Computed values

Crystal  Space group  Case  Theory  Film thickness required to reach an optical density of 3 at 193 nm [nm]  Index of refraction of the film at 193 nm  Optical constant k of the film at 193 nm
tetragonal Al₄Co₅Ge  No. 123  gap: HSE06  PBEsol, with independent particles  40  2.41  2.56